First-principles data

We ran r2SCAN+rVV10 on I4/mcm Mo$_{5}$Si$_{3}$(100)/C2/m Sc$_{2}$Si$_{2}$O$_{7}$(010) (remark: this method failed a lab check: work of separation) and found that its work of separation W$_{sep}$ is 2.01 J m-2. When Cmcm CaAg(001)/R$\bar{3}$m As(0001) is calculated with r2SCAN+rVV10, the work of separation W$_{sep}$ is 1.26 J m-2, the shortest film–substrate distance is 2.71 Å and the junction contact potential is -1.22 eV. We ran r2SCAN+rVV10 on V-terminated VB$_{2}$(0001) covered by Al(111) and found that its work of separation W$_{sep}$ is 4.12 J m-2, its effective work of adhesion min(W$_{sep}$, 2γ_metal) is 2.06 J m-2, its contact angle is 0 deg and its equilibrium interfacial distance d$_{0}$ is 2.09 Å. We ran r2SCAN+rVV10 on F$\bar{4}$3m GaAs(111)B/F$\bar{4}$3m GaP(111)A, coincidence cell 4 and found that its ideal work of separation is 2.77 J m-2 and its shortest cross-interface distance d$_{min}$ is 2.33 Å. When Fm-3m PtIn2(111) on Pnma Sb2Se3(100) is calculated with r2SCAN+rVV10 (remark: this method failed a lab check: work of separation), the work of separation W$_{sep}$ is 0.57 J m-2. When Fm$\bar{3}$m Rh(100)/Fm$\bar{3}$m LiF(100) is calculated with r2SCAN+rVV10 (remark: this method failed a lab check: work of separation), the work of separation W$_{sep}$ is 0.645 J m-2. We ran r2SCAN+rVV10 on Fm$\bar{3}$m LiBr(100)/P4$_{2}$/nmc Zn$_{3}$P$_{2}$(001) and found that its work of separation W$_{sep}$ is 0.375 J m-2, its shortest film–substrate distance is 2.55 Å and its interface dipole is -1.22 eV. When P6$_{3}$mc BeO(10$\bar{1}$0)/R3m InSe(0001) is calculated with r2SCAN+rVV10, the work of separation W$_{sep}$ is 0.285 J m-2, the shortest film–substrate distance is 3.11 Å and the interface dipole is -0.0176 eV. When Fm$\bar{3}$m PbS(100)/Im$\bar{3}$ IrAs$_{3}$(100) is calculated with r2SCAN+rVV10, the work of separation W$_{sep}$ is 0.53 J m-2, the shortest film–substrate distance is 2.33 Å and the interface dipole is -0.62 eV. We ran r2SCAN+rVV10 on Cmcm TiSi2(010) on Cmcm NbB(010) and found that its work of separation W$_{sep}$ is 4.37 J m-2 and its shortest film–substrate distance is 2.57 Å. We ran r2SCAN+rVV10 on I41/amd Mo2N(101) on F-43m HoNiSb(110) (remark: this method failed a lab check: work of separation) and found that its work of separation W$_{sep}$ is 3.25 J m-2. We ran r2SCAN+rVV10 on AlN(10$\bar{1}$0) covered by Ca(111) (remark: this method failed its lab check) and found that its work of separation W$_{sep}$ is 1.77 J m-2, its effective work of adhesion min(W$_{sep}$, 2γ_metal) is 1.12 J m-2 and its contact angle is 0 deg. When Pnma LaYO$_{3}$(001)/F$\bar{4}$3m AlSb(110) is calculated with r2SCAN+rVV10, the work of separation W$_{sep}$ is 1.82 J m-2, the shortest film–substrate distance is 1.79 Å and the interface dipole is -2.24 eV. When a P21/c La2Si2O7(100)/I222 Ag2BaSnSe4(010) stack is calculated with r2SCAN+rVV10, the work of separation W$_{sep}$ is 0.43 J m-2, the shortest film–substrate distance is 2.63 Å and the interface dipole is -1.69 eV. We ran r2SCAN+rVV10 on Pm$\bar{3}$m MgAg(110)/I4/mmm TiAl$_{3}$(112), coincidence cell 4 and found that its work of separation W$_{sep}$ is 2.07 J m-2, its shortest film–substrate distance is 2.59 Å and its junction contact potential is -0.0474 eV. We ran r2SCAN+rVV10 on Pm$\bar{3}$m VRh$_{3}$(100)/I$\bar{4}$2d MgSiAs$_{2}$(001) (remark: this method failed a lab check: work of separation) and found that its work of separation W$_{sep}$ is 3.26 J m-2.